Simulation summary

## VMoC₂ (P6₃/mmc), Hᵢ
r²SCAN results
Eb of one added H atom: -1.49 eV
relaxation volume of one H interstitial: 3.0 Å^3
change in total magnetization of the cell upon insertion of one H atom: 0.00 μ_B

## LiPd₄Cd₈(101) surface (I4/mmm)
r²SCAN results
surface energy γ: 0.91 J/m²

## Sr0.5Ca0.5Hf0.25Sn0.75O3/LaScO3 on BaSn0.5Ge0.5O3(001)
a dielectric-dependent hybrid + spin-orbit coupling results
remark: this method failed a lab check: barrier for electrons
conduction band discontinuity ΔEc (positive if higher in LaScO₃): 1.46 eV

## Zr₃Pd₂Zn (P4mm)
MACE-MPA-0 (machine-learned potential) results
lowest zone-centre optic mode frequency (negative when imaginary): 68.66 1/cm